Computed values

At the r²SCAN level, Fr6H2BrCl3 [Cm] (-1.5% biaxial strain in the (100) plane) shows a longest distance from Cl to its first shell of neighbours of 3.585 Å and a strain normal to the (100) plane of 1.646 %.